Simulation summary

## Sr2CaTi3Pd6Sb6 (space group P3m1)
r2SCAN results
unit cell volume: 414.7 Å³
number of formula units Z: 1

## KMo3Te3 (space group P63/m)
r2SCAN+rVV10 results
unit cell volume: 369.0 Å³
number of formula units Z: 2
volume per atom: 26.36 Å³

## Y2S (space group P4/nmm, no. 129)
r2SCAN results
unit cell volume: 154.7 Å³
number of formula units Z: 2

## Au5Pd (space group P4/mmm, no. 123)
r2SCAN+rVV10 results
unit cell volume (Z = 1): 100.7 Å³

## MgAu2Al (space group P6_3/mmc, no. 194)
r2SCAN results
unit cell volume (8 atoms): 142.5 Å³

## ordered In0.5Al0.5P (space group I-42d, no. 122)
GFN1-xTB (tight binding) results
unit cell volume: 379.9 Å³
number of atoms in the cell: 16
volume per atom: 23.74 Å³

## Zr4Co7Ga6 (space group Im-3m, no. 229)
r2SCAN results
unit cell volume: 498.1 Å³
number of formula units Z: 2
volume per atom: 14.65 Å³

## RhIrO4 (space group Cmmm, no. 65)
PBEsol results
unit cell volume (12 atoms): 125.2 Å³

## Ba2LaAg3O6 (space group P4/mmm)
MACE-MPA-0 (machine-learned potential) results
unit cell volume: 220.8 Å³
number of atoms in the cell: 12

## ordered Ag3Ga0.25Al0.75 (space group P4/mmm, no. 123)
r2SCAN results
unit cell volume (16 atoms): 267.4 Å³
volume per atom: 16.71 Å³

## W3Co3N (space group Fd-3m, no. 227)
r2SCAN results
unit cell volume: 1331 Å³
number of formula units Z: 16
volume per atom: 11.88 Å³

## NbNiSi (space group F-43m, no. 216)
LDA results
unit cell volume: 172.6 Å³
number of formula units Z: 4